DFT results

With DFT (r2SCAN), we obtain for NaPu(SO4)2 (#82) a distance to the convex hull of 0.0 meV atom⁻¹, a crystal binding energy relative to isolated atoms of 4.86 eV per atom, a mass density of 5.44 g/cm³ and a formation enthalpy with spin-orbit coupling of -2.100 eV per atom.

Calculations on CsLiReBr6 (P-31c) with r2SCAN+rVV10 shifted to the HSE06 gap yield a direct optical absorption onset E<sub>onset</sub> at 1 μm⁻¹ of 2.97 eV, a calculated absorption onset relative to the band gap of 0.10 eV, an absorption coefficient at 589 nm from direct transitions of 0.00 per μm and a theoretical maximum power conversion efficiency of a 0.5 μm thick solar cell from direct absorption of 3.9 %.

Calculations on MgVO<sub>3</sub> (Pnma, no. 62) with r2SCAN+U yield a Bader volume averaged over Mg sites of 4.8 Å³, a Bader volume averaged over V sites of 6.7 Å³ and a Bader volume averaged over O sites of 12.0 Å³.

Calculations on BaRh<sub>2</sub> (Fd-3m, no. 227) with DFT (r2SCAN) yield a shear modulus of 31 GPa and a Young's modulus (Y) of 85 GPa.